Crystal  Space group  Theory  Result
Mn5Co  Pmmm, orthorhombic  MEAM (force field)  cell volume (Z = 1) 73.05 Å³; volume per atom 12.17 Å³
WSb2O6  Fmm2, orthorhombic  DFT-r2SCAN  unit cell volume (Z = 4) 510.5 Å³
rock-salt NaCl  Fm-3m, cubic  DFT-PBE  cell volume (8 atoms) 185.3 Å³
Ta3W  Immm, orthorhombic  r2SCAN+D3(BJ)-ATM  cell volume V 138.5 Å³; number of atoms in the cell 8
AlB2-type TaB2  -  r2SCAN+rVV10  volume of the conventional unit cell 27.35 Å³; number of formula units Z 1; volume per atom 9.115 Å³
Zr3Pt2PdZn3  P-62m, hexagonal  DFT-r2SCAN  volume of the conventional unit cell 156.0 Å³; number of formula units Z 1
Na3VB6O13  P212121  DFT-r2SCAN  conventional cell volume 968.8 Å³; number of atoms in the cell 92
HfNi2Ir  P4/mmm, tetragonal  DFT-r2SCAN  volume of the unit cell (4 atoms) 54.56 Å³
stannite-type Cu2MgSnSe4  -  DFT-r2SCAN  unit cell volume (16 atoms) 383.5 Å³
TiRu2IrAl2  Cmmm, orthorhombic  BEEF-vdW  unit cell volume 168.4 Å³; number of atoms in the cell 12
VZrS3Te  P3m1  HSE06+D3(BJ)  cell volume V 127.6 Å³; number of formula units Z 1; volume per atom 21.27 Å³
Cs2CdO2  I4/mmm, tetragonal  DFT-r2SCAN  volume of the unit cell (Z = 2) 285.6 Å³